Simulation summary

Q: What does r²SCAN give for the 119Sn Mössbauer spectrum of SrRhSn (C2/m)?
A: The isomer shift at Sn nuclei (CaSnO3 or SnO2 standard) is 1.90 mm/s, the nuclear quadrupole splitting of Sn is -1.79 mm/s, the V_zz(Sn) is 19.8 ×10²¹ V/m² and the electric field gradient asymmetry η at the tin nucleus is 0.76.

Task: estimate the r2SCAN+rVV10 result for non-crystalline TiO2-TeO2 (42 mol% TiO2, balance TeO2) (remark: a learned potential made the glass).
Answer: volumetric mass density 4.90 g cm⁻³